Compound, Symmetry, Functional, Mean Bader charge on francium atoms [e], Mean Bader charge on nickel atoms [e], Mean Bader charge on oxygen atoms [e]
monoclinic Ni2Fr3O4, "P21/m, No. 11", r2SCAN+U, 0.83, 1.07, -1.15